Computed values

Calculations on the (100) surface of Pd7CuP2 [I4/mmm] (7.8 Å film) with PBEsol yield a density of states N(E) averaged over approximately EF ± 0.2 eV of 0.528 states/eV per atom.